First-principles data

compound  space group  method  magnetic moment [μB per formula unit]
rutile manganese(II) fluoride  P42/mnm, #136  PBEsol+U  0.00
MgCa3Se4  Cmmm, #65  r2SCAN+rVV10  0.00